Compound; Space group; System; Functional; Remark; Result; measured
PdAuZn; I4mm; +0.75% biaxial strain in the (001) plane; r²SCAN; -; wavenumber of the lowest-lying optical phonon at the Brillouin zone centre (negative if imaginary) 93.59 1/cm; -
Hf2ZrNi4Bi2Sb2; I-42m; electrons; r²SCAN + SOC; The undoped crystal's own electrons and holes change the coefficient by 10 μV/K or more up to 10¹⁸ per cm³ at 600 K and up to 10¹⁹ at 900 K, and the second set's often at heavier doping and lower temperature too. Those values hang on the gap, and on giving electrons and holes the same relaxation time. HSE06 gives these bands a gap of 0.61 eV; "Seebeck coefficient at 900 K and a carrier concentration of 1e+18 cm⁻³ -88 μV K⁻¹; Seebeck coefficient at 900 K and a carrier concentration of 1e+19 cm⁻³ -313 μV K⁻¹; Seebeck coefficient at 900 K and a carrier concentration of 1e+20 cm⁻³ -327 μV K⁻¹; Seebeck coefficient at 900 K and a carrier concentration of 1e+21 cm⁻³ -154 μV K⁻¹"; -
BaPbWO6; P312; -; HISS; -; calculated band gap 3.3 eV; -
Rb3Na4Au4; Immm; -; r²SCAN; -; "L* 63; CIE a* -2; yellowness (b*) 12; C*ab 12"; -
Sr2Au6Sn; Fm-3m; -; r²SCAN; -; "shortest Au–Sn distance 2.71 angstrom; shortest Sr–Au distance 3.38 angstrom"; -
SrCo2Ga5; Immm; -; r²SCAN; -; formation energy per atom -0.3 eV per atom; -
cobaltous sulfate (CoSO4); I-4; -; r²SCAN+U; -; formation energy per atom -1.5 eV per atom; CoSO4 (phase not stated): formation enthalpy = -888.3 kJ/mol, or -1.534 eV/atom (298 K)
PbAl2Si2O8 feldspar; -; -; r²SCAN; -; "lead 6s occupation number per atom 1.9; normalized first moment of the occupied Pb 6s projected density of states about the VBM -4.90 eV; lead 6p occupation number per atom 0.7; normalized first moment of the occupied Pb 6p projected density of states about the VBM -2.66 eV; aluminum 3p occupation number per atom 0.7; normalized first moment of the occupied Al 3p projected density of states about the VBM -3.51 eV"; -
LaPdAuIn; R3m; -; r²SCAN; -; "average partial charge on lanthanum by Bader partitioning 1.60 e; average partial charge on palladium by Bader partitioning -0.84 e; average partial charge on gold by Bader partitioning -1.08 e; average partial charge on indium by Bader partitioning 0.31 e"; -
ordered Ge0.4375Si0.5625; P1; -; HSE; -; calculated band gap 1.0 eV; -
MgCuAs; P4/nmm; electrons; r²SCAN + SOC; The undoped crystal's own electrons and holes change the coefficient by 10 μV/K or more up to 10¹⁹ per cm³ at 300 K, up to 10²⁰ at 600 K and up to 10²⁰ at 900 K, and the second set's often at heavier doping and lower temperature too. Those values, of which some even have their sign reversed, hang on the gap, and on giving electrons and holes the same relaxation time. r2SCAN usually makes a gap too narrow. HSE06 gives these bands a gap of 0.16 eV; "Seebeck coefficient at 300 K and a carrier concentration of 1e+18 cm⁻³ 40 μV K⁻¹; Seebeck coefficient at 300 K and a carrier concentration of 1e+20 cm⁻³ -110 μV K⁻¹; Seebeck coefficient at 300 K and a carrier concentration of 1e+21 cm⁻³ -36 μV K⁻¹"; -
MgTiPt6; P4/mmm; -; r²SCAN; -; "elastic stiffness C11 337 GPa; elastic stiffness C12 177 GPa; elastic stiffness C13 179 GPa; elastic stiffness C33 333 GPa; elastic stiffness C44 125 GPa; elastic stiffness C66 125 GPa"; -
SrPt2GeSb; P21/m; -; r²SCAN; -; "shortest Pt–Ge distance 2.53 angstrom; shortest Pt–Sb distance 2.68 angstrom; shortest Sr–Pt distance 3.27 angstrom"; -
ordered W0.5Mo0.5Se2; Cmm2; rhenium-on-molybdenum substitution; r²SCAN+rVV10 with HSE06 band edges; -; "(0/+1) level relative to the valence band maximum 1.30 eV; (0/+1) level's depth below the conduction band minimum 0.20 eV"; -
alpha-dizirconium oxide phosphate; C2/m; conduction-band electrons; HSE06 + SOC; -; "Seebeck coefficient at 600 K and a carrier concentration of 1e+18 cm⁻³ -699 μV K⁻¹; Seebeck coefficient at 600 K and a carrier concentration of 1e+19 cm⁻³ -500 μV K⁻¹; Seebeck coefficient at 600 K and a carrier concentration of 1e+20 cm⁻³ -302 μV K⁻¹; Seebeck coefficient at 600 K and a carrier concentration of 1e+21 cm⁻³ -109 μV K⁻¹"; -
K2SrCdSb2; Pmc21; -; r²SCAN + SOC; The undoped crystal's own electrons and holes change the coefficient by 10 μV/K or more up to 10¹⁸ per cm³ at 600 K and up to 10¹⁹ at 900 K, and the second set's often at heavier doping and lower temperature too. Those values hang on the gap, and on giving electrons and holes the same relaxation time. r2SCAN usually makes a gap too narrow. HSE06 gives these bands a gap of 0.73 eV; "σa/τ (undoped, 300 K) 1.8e-05 ×10¹⁸ per Ω m s; σa/τ (undoped, 600 K) 0.015 ×10¹⁸ per Ω m s; σa/τ (undoped, 900 K) 0.19 ×10¹⁸ per Ω m s; undoped electrical conductivity over relaxation time along the b axis at 300 K 6.9e-06 ×10¹⁸ per Ω m s; undoped electrical conductivity over relaxation time along the b axis at 600 K 0.0053 ×10¹⁸ per Ω m s; undoped electrical conductivity over relaxation time along the b axis at 900 K 0.060 ×10¹⁸ per Ω m s"; -
Ta4Mo3; C2/m; +1% biaxial strain in (001), no Poisson relaxation; SOGGA11; -; "density of states within about 0.2 eV of the Fermi energy 0.705 states/eV per atom; strain energy per atom 4.369 meV/atom; average of the two in-plane principal stresses (tension taken as positive) 4.479 GPa"; -
CuHgPCl; C2/m; -; r²SCAN+rVV10; -; "density 5.81 g cm⁻³; energy relative to competing phases 88 meV/atom; cohesive energy of the solid 2.79 eV per atom"; -
Cu(001) on TiSi(210) (FeB structure); -; -; r²SCAN+rVV10; -; separation between the metal and substrate slabs 1.65 angstrom; -
NdVGe3; P63/mmc; -; r²SCAN; 4f moments left out; "log-log slope of magnetic moment versus volume 2.28; bulk modulus 92.5 GPa"; -
rock-salt ScSe; Fm-3m; -1% biaxial strain in the (001) plane; r²SCAN; -; wavenumber of the lowest-lying optical phonon at the Brillouin zone centre (negative if imaginary) 232.2 1/cm; -
NaCdSi; P4/nmm; -; MACE-MPA-0 (machine-learned potential); -; formation energy per atom 0.1 eV per atom; -
RbKMgCl4; I4mm; -; r²SCAN+rVV10; -; "rubidium 4p occupation number per atom 6.0; normalized first moment of the occupied Rb 4p projected density of states about the VBM -8.39 eV; potassium 3p occupation number per atom 6.0; normalized first moment of the occupied K 3p projected density of states about the VBM -11.41 eV; chlorine 3p occupation number per atom 5.8; normalized first moment of the occupied Cl 3p projected density of states about the VBM -1.12 eV"; -
C12H12Br4N2O4; C2/c; -; r²SCAN+rVV10; -; "electron effective mass along a direction 2° from [001] 5.8 mₑ; conduction-band effective mass along b 7.6 mₑ"; -